According to DFT (r2SCAN), rhombohedral intermetallic Ag6ZnIn [R-3, rhombohedral] has a field gradient Vzz (Ag) of -5.15 ×10²¹ V/m², a field gradient's asymmetry (Ag) of 0.26, a field gradient Vzz (Zn) of 2.10 ×10²¹ V/m², a field gradient's asymmetry (Zn) of 0.00, a quadrupole coupling size (Zn) of 6.18 MHz and a highest NQR line (Zn) of 1.86 MHz.
At the DFT (PBEsol) level, HfMn2Co2Zn [P-4m2] (2 + 2 superlattice) shows a volume of 12.5 Å³ per atom.
At the DFT (r2SCAN) level, rhombohedral intermetallic CaY3In4 [R-3m, rhombohedral] shows a reflectance (450 nm) of 65 %, a reflectance (550 nm) of 61 %, a reflectance (633 nm) of 58 % and a reflectance (650 nm) of 58 %.
At the DFT (r2SCAN) level, trigonal bismuth indium oxide Bi2InO6 [P321, trigonal] shows a mean Bader charge (Bi) of 2.45 e, a mean Bader charge (In) of 1.99 e and a mean Bader charge (O) of -1.15 e.
According to r²SCAN+rVV10, the (001) surface of TeSe3O [P1] has a surface energy of 0.24 J/m².
At the DFT (LDA) level, the (11-20) surface plane of rhombohedral InZnPS [R3m, rhombohedral] (d_slab = 16.0 Å) shows a calculated smallest direct gap of 1.132 eV.
According to r²SCAN+rVV10 with HSE06 band edges, Br on Te's site in BaTe3 [P-421m] (site 4e at 0.2 0.7 0.5) has an emission width at 300 K (hole capture at charge 0) of 0.35 eV.
According to r²SCAN+rVV10, a neutral Mg vacancy in Mg3CdTe4 [P-43m] (Mg-rich) has a change of net moment of 0.0 μB.
At the DFT (r2SCAN) level, the (001) surface plane of orthorhombic intermetallic La3Mg4Zn4 [Immm, orthorhombic] (2 Mg termination above Zn) shows a work function of 3.18 eV.
At the Stillinger-Weber (force field) level, trigonal Zn6SSe5 [P3m1, trigonal] shows a lowest optical phonon at the zone centre (negative if imaginary) of 39.13 cm⁻¹.
At the DFT (PBEsol) level, Hg3STe2 [Imm2] shows a volume of 31.3 Å³ per atom.
At the DFT (r2SCAN) level, rhombohedral barium rhodium iridium oxide Ba2Rh3IrO12 [R3m, rhombohedral] shows a formation energy of -1.31 eV per atom.
At the r²SCAN+rVV10 level, trigonal cesium mercury cadmium bromide Cs3Hg2CdBr9 [P-3m1, trigonal] shows a resistivity times mean free path along worst axis of 580 ×10⁻¹⁶ Ω m².
According to hybrid DFT (HSE06), the (011) surface of CdGeAsP [I212121] (ending in half a plane of As over Cd, from the bulk band edges) has a surface electron affinity of 3.73 eV.
According to hybrid DFT (HSE06), Sr10O(PO4)6 [P3] has an electronic permittivity of 2.70, a refractive index of 1.64, a birefringence of 0.001, a reflectance below the gap of 0.059 and an electronic polarisability of 51.5 Å³ per formula unit.
According to DFT (r2SCAN), monoclinic scandium phosphide ScP5 [P21/m, monoclinic] has a cohesive energy of 4.03 eV/atom and a density of 2.95 g/cm³.
According to HSE06 + SOC, holes in cubic mercury cadmium telluride HgCd3Te4 [P-43m, cubic] has a Seebeck coefficient at 300 K (doping 1e+18 per cm³) of 452 μV/K, a Seebeck coefficient at 300 K (doping 1e+19 per cm³) of 259 μV/K, a Seebeck coefficient at 300 K (doping 1e+20 per cm³) of 98 μV/K and a Seebeck coefficient at 300 K (doping 1e+21 per cm³) of 28 μV/K.
At the HSE12s level, Zr2CoNiSi2 [C2/m] (+1.5% uniaxial strain along [100]) shows a volume of 14.7 Å³ per atom.
According to r²SCAN+U+rVV10, tetragonal FeBa2O3Br [P4/nmm, tetragonal] has a bulk over shear modulus of 1.68, a longitudinal sound speed of 4.25 km/s, a transverse sound speed of 2.45 km/s, a mean sound speed of 2.72 km/s, a Debye temperature of 306 K and a minimum lattice thermal conductivity of 0.73 W/(m K).
At the DFT (r2SCAN) level, orthorhombic lanthanum chromium oxide La2Cr3O12 [Fddd, orthorhombic] shows a hole mass (along b) of 4.3 m_e, a hole mass (along a) of 10 m_e and a hole mass (along c) of 34 m_e.
At the r²SCAN+rVV10 with HSE06 band edges level, PbSe(111) grown on Fe2O3(0001) shows a valence offset (film less substrate) of 2.55 eV.
According to SevenNet-0 (machine-learned potential), Ca2MgNi4Ga3 [P-4m2] has a lowest optical phonon at the zone centre (negative if imaginary) of 56.65 cm⁻¹.
According to r²SCAN+rVV10, monoclinic silver niobium telluride AgNbTe2 [Cm, monoclinic] has an electrons per atom (filled shells, Ag 4d) of 9.9, a band centre from the Fermi level (filled shells, Ag 4d) of -4.81 eV, an electrons per atom (filled shells, Nb 4d) of 4.4, a band centre from the Fermi level (filled shells, Nb 4d) of -2.33 eV, an electrons per atom (filled shells, Te 5s) of 1.7 and a band centre from the Fermi level (filled shells, Te 5s) of -11.87 eV.
At the PET-OMAD-S (machine-learned potential) level, tetragonal intermetallic Ta3In [P4/mmm, tetragonal] (+2.4% axial strain along [001] at fixed cross-section) shows an energy relative to the unstrained cell of 6.881 meV/atom and a uniaxial stress, positive in tension of 4.739 GPa.
At the r²SCAN+rVV10 level, monoclinic PtGe2Te2Se2 [C2/m, monoclinic] shows a formation energy of -0.29 eV per atom.
According to hybrid DFT (HSE06), orthorhombic cesium silver manganese sulfide Cs2AgMnS4 [Fddd, orthorhombic] has a calculated least direct gap of 1.06 eV.
At the r²SCAN + SOC level, monoclinic yttrium chromium chloride YCrCl6 [C2, monoclinic] shows an orbital moments (spins along b, Cr) of -0.017 μB.
At the DFT (r2SCAN) level, Si0.65Sr0.2B0.15O0.74N0.656 glass (remark: a learned potential made the glass) shows a static dielectric constant of 7.417.
At the DFT (r2SCAN) level, orthorhombic Li4ON2 [Imm2, orthorhombic] shows a volume of 9.3 Å³ per atom.
According to hybrid DFT (HSE06), rhombohedral mercury manganese telluride HgMnTe2 [R3m, rhombohedral] has a calculated band gap of 0.00 eV.
According to hybrid DFT (HSE06), monoclinic potassium gold iodide KAuI3 [P21/c, monoclinic] has a calculated band gap of 0.85 eV.
At the DFT (r2SCAN) level, cubic intermetallic Zn4InSn [F-43m, cubic] shows an interband ε2 (3 eV) of 3.6 and an interband ε2 (5 eV) of 0.83.